Calculated properties

Q: What does r2SCAN+U give for WP2O7 [Pa-3]?
A: The electron DOS mass m_de is 2.9 m_0, the effective density of states for electrons at T = 300 K is 1.3e+20 cm^-3, the splitting between the lowest CB and the next like-spin CB is 0.11 eV, the hole effective mass m_p* is 4.8 m_0, the density of states effective mass of holes is 9.2 m_0 and the valence band effective density of states N_v at 300 K is 7.1e+20 cm^-3.

Q: What does r2SCAN give for cubic lanthanum orthoferrite?
A: The lowest optical phonon frequency at Γ (imaginary shown as negative) is 76.37 cm^-1.

Task: estimate the r2SCAN+U result for ZnFeTiP3O12 [#161].
Answer: zz component of the Zn electric-field-gradient tensor in its principal axis system -2.29 ×10²¹ V/m², asymmetry parameter η of the Zn EFG tensor 0.00, absolute value of eQV_zz/h at the zinc nucleus 6.75 MHz, highest pure quadrupole resonance frequency of zinc 2.03 MHz, zz component of the Fe electric-field-gradient tensor in its principal axis system 1.60 ×10²¹ V/m² and asymmetry parameter η of the Fe EFG tensor 0.00

Q: What does r2SCAN+rVV10 give for ThRb2I4Br2 [#12]?
A: The d_NN(Th–Br) is 2.81 Å, the d_NN(Th–I) is 3.07 Å and the d_NN(Rb–Br) is 3.45 Å.